DFT results

| formula | symmetry | case | method | remark | result |
|---|---|---|---|---|---|
| a-Hf33.33O66.67 | - | P_O | HSE06 hybrid DFT | this method missed its lab check; a learned potential made the glass; only 3 of 6 sites gave a value | standard deviation of the vertical +1 → 0 trap level above the valence band edge, taken over sites 0.10 eV |
| C9H5N | P-1, No. 2 | +1.5% equibiaxial strain in (001), other strain components zero | non-SCC DFTB+LJ (tight binding) | doubtful: a control may not isolate what it is meant to, or may not be quite as described | calculated E_g (direct) 3.953 eV |
| Ca3Ti2O7 | Cmc21 | Cl on O's site, site 8b at 0.2 0.19 0.52, in the growth that favours it most | r²SCAN with HSE06 band edges | further charges may be stable | formation energy at the VBM for charge state +1 -2.68 eV |
| ordered BaZn2In0.5Ga1.5 | P-4m2, No. 115 | - | r2SCAN meta-GGA | - | cell volume per atom 23 Å³/atom |
| platinum (110)/MoSi2N4 monolayer | - | - | r²SCAN+rVV10 | - | unrelaxed work of separation W_sep 0.747 J/m^2; interlayer spacing at the contact 2.378 Å; contact work function 5.362 eV; vacuum level shift on adding the 2D layer -1.432 eV |
| Ba2SnTe5 | Pnma | (010) surface, ending in Ba over Te | r²SCAN+rVV10 | - | work function 3.5 eV |
| MnPaNpO6 | C2/c | - | r²SCAN+U | - | convex hull distance ΔE_hull 237 meV atom⁻¹; calculated density 7.82 g/cc; E_form (SOC) -3.155 eV atom⁻¹ |
| M-Nb2O5 | - | inner-shell 3d5/2 electrons of Nb atoms | HSE06 hybrid DFT | - | binding energy relative to the valence band maximum 203.44 eV |
| Ce-Rh-Sn compound CeRh2Sn2 | P4/nmm, No. 129 | - | r2SCAN meta-GGA | - | maximum ρλ over the transport axes 32.8 ×10⁻¹⁶ Ω m² |
| F1 Na5 O16 Pr4 Si4 | I-4, No. 82 | N_O, 8g site at (0.05, 0.18, 0.22) | r²SCAN with HSE06 band edges | - | number of unpaired electrons (q = +1) 2; number of unpaired electrons (q = 0) 1; number of unpaired electrons (q = -1) 0.00 |
| Ca-Pd-Au-Ga compound CaPdAuGa2 | P4/nmm, No. 129 | - | r2SCAN meta-GGA | - | unscreened intraband plasma energy 4.73 eV; smallest principal value of unscreened ħω_p 3.15 eV; lowest-energy plasmon 11.98 eV; LSPR quality factor −ε′/ε″ (λ = 633 nm) 0.89; solar absorptance of an opaque sample 30 %; daylight transmission at 10 nm thickness 31 % |
| Ba-Mg-Ga compound BaMgGa4 | P6/mmm, No. 191 | - | r2SCAN meta-GGA | - | mean atoms-in-molecules (AIM) basin volume for Ba 29.2 Å^3; mean atoms-in-molecules (AIM) basin volume for Mg 7.1 Å^3; mean atoms-in-molecules (AIM) basin volume for Ga 25.2 Å^3 |
| palladium gallium telluride (Pd5GaTe) | P4/mmm, No. 123 | - | r2SCAN meta-GGA | - | mean atoms-in-molecules (AIM) basin volume for Pd 16.8 Å^3; mean atoms-in-molecules (AIM) basin volume for Ga 12.1 Å^3; mean atoms-in-molecules (AIM) basin volume for Te 21.3 Å^3 |
| Co13Ir2 | P-1 | interstitial O | r2SCAN meta-GGA | - | binding energy of a single interstitial O atom 0.48 eV; effective volume of one added oxygen atom 9.2 Å^3; M_tot(host cell + one O atom) − M_tot(host cell) 0.77 μB |
| BaS2 | C2/c | Ba vacancy | r²SCAN+rVV10 with HSE06 band edges | further charges may be stable | E(2+/+) - E_VBM 0.03 eV; E_CBM - E(2+/+) 2.68 eV; E(+/0) - E_VBM 0.50 eV; E_CBM - E(+/0) 2.21 eV; E(0/-) - E_VBM 0.90 eV; E_CBM - E(0/-) 1.81 eV |
| Mn3O4 | I41/amd | at 300 K | r²SCAN+U | - | cubic-to-harmonic force ratio in percent at classical thermal displacements 17; percent 4-phonon contribution to τ⁻¹ of heat-carrying phonons 5; percent of lattice heat conduction due to interband phonon tunneling 4 |